Compound; Symmetry; Functional; Result; measured
MoTiP₂; P-6m2; r²SCAN+rVV10; "volumetric mass density 5.82 g/cm3; atomisation energy per atom 5.47 eV per atom; electronic DOS g(EF) 0.15 per eV per atom"; -
HgNi₃CsS₂; R-3m; r²SCAN; "volumetric mass density 5.70 g/cm3; atomisation energy per atom 3.54 eV per atom; electronic DOS g(EF) 0.427 per eV per atom"; -
VNa₂O₂N; Pna2₁; r²SCAN+rVV10; "volumetric mass density 2.82 g/cm3; energy relative to competing phases 14 meV atom⁻¹; atomisation energy per atom 4.83 eV per atom"; -
Cu₂AsO₄Cl; P2₁/m; r²SCAN; "volumetric mass density 4.45 g/cm3; energy relative to competing phases 36 meV atom⁻¹; atomisation energy per atom 3.90 eV per atom"; -
UKN₂; R-3m; r²SCAN; "volumetric mass density 7.30 g/cm3; energy relative to competing phases -75 meV atom⁻¹; atomisation energy per atom 5.22 eV per atom"; -
LiZnAuCl4; P2; r²SCAN+rVV10; "volumetric mass density 4.08 g/cm3; atomisation energy per atom 2.98 eV per atom"; -
Pd₈B; P-3m1; r²SCAN; "volumetric mass density 11.14 g/cm3; energy relative to competing phases 37 meV atom⁻¹; atomisation energy per atom 4.45 eV per atom; electronic DOS g(EF) 1.05 per eV per atom"; -
RhZnF₇; Imma; GGA-PBE; "volumetric mass density 3.23 g/cm3; energy relative to competing phases -15 meV atom⁻¹; atomisation energy per atom 3.36 eV per atom"; -
InNaTe₂; I-42d; r²SCAN+rVV10; "volumetric mass density 4.39 g/cm3; atomisation energy per atom 2.90 eV per atom"; -
Pd₂LuLi; Fm-3m; GGA-PBEsol; "volumetric mass density 9.79 g/cm3; electronic DOS g(EF) 0.40 per eV per atom"; -
K₂Rb₂CsBr₅; C2/m; r²SCAN; "volumetric mass density 2.85 g/cm3; energy relative to competing phases 50 meV atom⁻¹; atomisation energy per atom 3.00 eV per atom"; -
Be₂EuSrSi₂; P-3m1; r²SCAN; "volumetric mass density 4.20 g/cm3; atomisation energy per atom 3.88 eV per atom; electronic DOS g(EF) 0.60 per eV per atom"; -
IrTiSi; Pnma; r²SCAN; "volumetric mass density 10.27 g/cm3; atomisation energy per atom 6.56 eV per atom; electronic DOS g(EF) 0.75 per eV per atom"; -
Ba2YNbO6; Fm-3m; r²SCAN; "volumetric mass density 6.06 g/cm3; energy relative to competing phases -68 meV atom⁻¹; atomisation energy per atom 6.56 eV per atom"; density 6.11 g/cm³
Gd₃NaN₂F₄; P-3m1; GGA-PBE; "volumetric mass density 6.79 g/cm3; energy relative to competing phases 158 meV atom⁻¹; atomisation energy per atom 5.38 eV per atom"; -
Mg₂LaSi₂; P4/mmm; GGA-PBE; "volumetric mass density 3.73 g/cm3; energy relative to competing phases -20 meV atom⁻¹; atomisation energy per atom 3.75 eV per atom; electronic DOS g(EF) 0.32 per eV per atom"; -
Pt₆ScTmB₂; P4mm; GGA-PBE; "volumetric mass density 15.01 g/cm3; energy relative to competing phases 8 meV atom⁻¹; electronic DOS g(EF) 0.20 per eV per atom"; -
Be₂TlF₅; R3; r²SCAN+rVV10; "volumetric mass density 4.66 g/cm3; energy relative to competing phases 32 meV atom⁻¹; atomisation energy per atom 4.93 eV per atom"; -
Lu4YNiCu2; P4/mmm; r²SCAN; "volumetric mass density 9.33 g/cm3; energy relative to competing phases 45 meV atom⁻¹; atomisation energy per atom 4.45 eV per atom; electronic DOS g(EF) 0.89 per eV per atom"; -
Ta3TeSe5; P3m1; r²SCAN; "volumetric mass density 8.18 g/cm3; energy relative to competing phases 40 meV atom⁻¹; atomisation energy per atom 5.12 eV per atom; electronic DOS g(EF) 0.63 per eV per atom"; -
Ruddlesden–Popper TiLaLiO₄; -; r²SCAN; "volumetric mass density 4.98 g/cm3; energy relative to competing phases 23 meV atom⁻¹; atomisation energy per atom 6.39 eV per atom"; -
SnCs₂I₂Cl₂; Fmm2; r²SCAN+rVV10; "volumetric mass density 4.05 g/cm3; energy relative to competing phases -8 meV atom⁻¹; atomisation energy per atom 3.11 eV per atom"; -
NaCdPb; Pnma; r²SCAN; "volumetric mass density 6.84 g/cm3; energy relative to competing phases 24 meV atom⁻¹; atomisation energy per atom 1.82 eV per atom; electronic DOS g(EF) 0.32 per eV per atom"; -
Pb₃RbO₃F₃; R3; r²SCAN+rVV10; "volumetric mass density 7.28 g/cm3; energy relative to competing phases 135 meV atom⁻¹; atomisation energy per atom 3.95 eV per atom"; -